Simulation summary

MgLa2GeO6 [R-3], at 15 GPa; DFT-PBEsol (remark: without LO-TO splitting); ω_max(Γ) 797 cm^-1
CuCdGaS3 [Cm], +3% biaxial strain in the (001) plane, other dimensions held; DFT-r2SCAN (remark: without LO-TO splitting); ω_max(Γ) 350 cm^-1
MnGa2Te3S [P1]; r2SCAN+rVV10 (remark: without LO-TO splitting); ω_max(Γ) 314 cm^-1
Hg5SSe4 [R3m, rhombohedral]; r2SCAN+rVV10 (remark: without LO-TO splitting); ω_max(Γ) 251 cm^-1
Cl6Cs2KLu [Fm-3m, cubic]; DFT-r2SCAN (remark: without LO-TO splitting); ω_max(Γ) 293 cm^-1
hcp Ti, strained +3% in shear between [11-20] and [1-100]; DFT (LDA) (remark: without LO-TO splitting); ω_max(Γ) 211 cm^-1
MgSrZn3 [I-4m2, tetragonal]; PET-MAD-S 1.6 (machine-learned potential) (remark: without LO-TO splitting); ω_max(Γ) 237 cm^-1
Al5FeTi4 [P4/mmm, tetragonal]; PET-OMat-S (machine-learned potential) (remark: without LO-TO splitting); ω_max(Γ) 335 cm^-1
Hf4ZrFe5 [P4/mmm]; MACE-MPA-0 (machine-learned potential) (remark: without LO-TO splitting); ω_max(Γ) 244 cm^-1
AlCaLaO4 [I4mm, tetragonal]; DFT-r2SCAN (remark: without LO-TO splitting); ω_max(Γ) 721 cm^-1
Ba2MgSb2 [Cmc21]; r2SCAN+rVV10 (remark: without LO-TO splitting); ω_max(Γ) 235 cm^-1
FIrTe [P3m1, trigonal]; DFT (LDA) (remark: doubtful: it relaxed to a cell whose proportions differ from the given one's by over 8%; without LO-TO splitting); ω_max(Γ) 272 cm^-1
HfNi3Zn4 [I4/mmm], on the lattice of HfTi3Zn4; DFT-HSE06 (remark: doubtful; without LO-TO splitting); ω_max(Γ) 209 cm^-1
Nb3VP4 [P3m1]; DFT-HSE06 (remark: without LO-TO splitting); ω_max(Γ) 427 cm^-1
TbFeO3 [Pnma]; PBEsol+U (remark: without LO-TO splitting); ω_max(Γ) 626 cm^-1
B2MnO6Zr [R-3, rhombohedral]; r2SCAN+U (remark: without LO-TO splitting); ω_max(Γ) 1231 cm^-1
TlHF2 [R-3m]; SevenNet-0 (machine-learned potential) (remark: without LO-TO splitting); ω_max(Γ) 1443 cm^-1
CrFe5Pd2 [I4/mmm, tetragonal]; PET-OMat-S (machine-learned potential) (remark: without LO-TO splitting); ω_max(Γ) 251 cm^-1
InO4P [Cmcm, orthorhombic], at the lattice parameters of BiPO4; DFT-r2SCAN (remark: without LO-TO splitting); ω_max(Γ) 999 cm^-1
BeHg4Se5 [I-4, tetragonal], biaxially strained by +2% in the (001) plane, cell otherwise fixed; DFT-r2SCAN (remark: without LO-TO splitting); ω_max(Γ) 402 cm^-1
CdSe2Te2Zn3 [R3m, rhombohedral]; PET-OMat-S (machine-learned potential) (remark: without LO-TO splitting); ω_max(Γ) 211 cm^-1
Bi2O2S [P-3m1], +2% biaxial strain in the (0001) plane; DFT-r2SCAN (remark: without LO-TO splitting); ω_max(Γ) 393 cm^-1
F5GeSb [P1, triclinic]; r2SCAN+rVV10 (remark: without LO-TO splitting); ω_max(Γ) 589 cm^-1
HfGa5 [Cmmm]; DFT-r2SCAN (remark: without LO-TO splitting); ω_max(Γ) 215 cm^-1
NbV2Zn3 [C2/m, monoclinic]; DFT-HSE06 (remark: without LO-TO splitting); ω_max(Γ) 283 cm^-1
AuNb7 [P4/mmm, tetragonal], under an applied pressure of 4 GPa; MACE-MPA-0 (machine-learned potential) (remark: without LO-TO splitting); ω_max(Γ) 222 cm^-1
AgV3 [Cmmm, orthorhombic]; DFT-PBEsol (remark: without LO-TO splitting); ω_max(Γ) 268 cm^-1
CKN5O2 [P21/c, monoclinic]; DFT-r2SCAN (remark: without LO-TO splitting); ω_max(Γ) 1558 cm^-1
Au2Ca [Imma, orthorhombic]; DFT-r2SCAN (remark: without LO-TO splitting); ω_max(Γ) 203 cm^-1
As2CaO8Sn [C2/m, monoclinic]; SevenNet-l3i5+D3(BJ) (machine-learned potential) (remark: without LO-TO splitting); ω_max(Γ) 903 cm^-1
ZrAu6Al [P4/mmm]; DFT-PBEsol (remark: without LO-TO splitting); ω_max(Γ) 192 cm^-1
FSY [Pnma, orthorhombic]; DFT-r2SCAN (remark: without LO-TO splitting); ω_max(Γ) 467 cm^-1